DFT results

monoclinic PtAgO2 [No. 10] | r2SCAN | ρ: 10.31 g/cm³ | energy above the lowest-energy combination of other phases: 40 meV per atom | cohesive energy: 3.98 eV per atom